First-principles data

[DFT (r2SCAN)] MoMn2B4 (Immm): magnetisation = 0.83 T, spin polarisation at Fermi level = -23 %
[SCAN+rVV10] MgCd2STe2 (Cm): electron effective mass = 0.14 m_e
[r²SCAN+rVV10] BaZnGeSe4 (100) surface (#40), outermost layer half a plane of Ba, subsurface Se, from the bulk band edges: surface electron affinity = 2.45 eV
[DFT (r2SCAN)] LaHfSbO6 (#163), at 600 K: frequency below which heat is carried in 100 nm grains (50%) = 60 cm-1, frequency below which heat is carried in 100 nm grains (90%) = 243 cm-1
[DFT (r2SCAN)] YRuRh2Ga4 (#166): absorption of a small sphere in water (400 to 700 nm) = 16 μm²/μm³, absorption of a small sphere in water (700 to 1350 nm) = 4.9 μm²/μm³
[r²SCAN+SOC] NaAlSi (P4/nmm) (remark: The undoped crystal's own electrons and holes change the coefficient by 10 μV/K or more up to 10²¹ per cm³ at 300 K, up to 10²¹ at 600 K and up to 10²¹ at 900 K, and the second set's often at heavier doping and lower temperature too. Those values hang on the overlap, and on giving electrons and holes the same relaxation time. r2SCAN can close a real gap. HSE06 gives these bands no gap): undoped conductivity over relaxation time (a, 300 K) = 77 ×10¹⁸ per Ω m s, undoped conductivity over relaxation time (a, 600 K) = 83 ×10¹⁸ per Ω m s, undoped conductivity over relaxation time (a, 900 K) = 91 ×10¹⁸ per Ω m s, undoped conductivity over relaxation time (c, 300 K) = 2.2 ×10¹⁸ per Ω m s, undoped conductivity over relaxation time (c, 600 K) = 1.7 ×10¹⁸ per Ω m s, undoped conductivity over relaxation time (c, 900 K) = 1.7 ×10¹⁸ per Ω m s
[r²SCAN+rVV10] Ba2NiZrS5 (#36), at 600 K: median speed (heat carriers along the best direction) = 1.7 km/s, median lifetime (heat carriers along the best direction) = 3.0 ps
[r²SCAN+rVV10 with HSE06 band edges] LaYO3(001) [Pnma]/K2PtS2(011) [Immm] stack: valence offset (film less substrate) = -1.25 eV, conduction offset (film less substrate) = 2.70 eV